First-principles data

Calculations on NbIr3 in Pm-3m (+3% uniaxial strain along [110]) with PBEsol yield a frequency of the lowest Γ-point optical mode (negative values denote imaginary frequencies) of 115.0 cm⁻¹.
Calculations on Ca4RhP in #123 with r²SCAN yield a total magnetic moment per atom of 0.08 μB per atom.